RuSeS(111) surface (P2$_1$3), terminated by 3 S, with Se beneath, from the bulk band edges | DFT (r2SCAN) | surface ionization potential: 6.23 eV
VOF$_2$ (Cc) | r²SCAN+U | effective mass of holes in the a direction: 4.3 m_0 | b-axis hole mass m$_h$,b: 12 m_0
UCr5P3 (P21/m) | DFT (r2SCAN) | orbital-resolved DOS at E$_F$ for U 6d (eV⁻¹ per U atom): 0.32 | orbital-resolved DOS at E$_F$ for U 5f (eV⁻¹ per U atom): 0.87 | orbital-resolved DOS at E$_F$ for Cr 3d (eV⁻¹ per Cr atom): 0.51 | orbital-resolved DOS at E$_F$ for P 3p (eV⁻¹ per P atom): 0.070
Fe2Co3Ge (P-3m1) | DFT (r2SCAN) | ħω_p: 5.26 eV | r.m.s. Fermi speed: 7.71 ×10⁵ m/s | bulk resistivity × electron mean free path: 15.3 ×10⁻¹⁶ Ω m² | lowest free-carrier plasma energy: 4.79 eV | maximum plasma frequency: 5.48 eV | resistivity–mean free path product along the best axis: 13.7 ×10⁻¹⁶ Ω m²
Co(IO$_3$)$_2$·4H$_2$O (P2$_1$/c) | hybrid DFT (HSE06) | computed band gap: 4.20 eV
Ga$_2$Al$_2$As$_3$Sb (Cmm2), uniaxial strain ε = +3% along [010] | hybrid DFT (HSE06) | minimum optical phonon frequency ω$_{min}$ at the Γ point (imaginary modes negative): 74.69 1/cm
TlTeS (P1) | MACE-MPA-0 (machine-learned potential) | volume: 33.3 A^3/atom
In3GaAl3Sb7 (R3m) | PBE0-1/3+SOC | computed band gap: 1.46 eV
fluorite-type AuIn$_2$, Hf dopant on an In site, dopant: Hf, 12.5% | hybrid DFT (HSE06) | DOS near E$_F$ (about ±0.4 eV): 0.355 states/eV per atom
GaUBr$_6$ (C2/m) | r²SCAN+rVV10 | m$_e$*: 5.50 m_0
Ca$_2$ZnAl$_7$ (P4mm) | DFT (r2SCAN) | ε$_1$ at 633 nm: 8.7 | imaginary part of the dielectric function at 633 nm: 35
θ-Al$_2$O$_3$, H–Hf defect pair (H$_\text{i}$–Hf$_\text{Al}$) | hybrid DFT (HSE06) (remark: shallow levels aren't counted) | highest thermodynamically stable charge state: 2 e | lowest charge at which the defect is stable: -2 e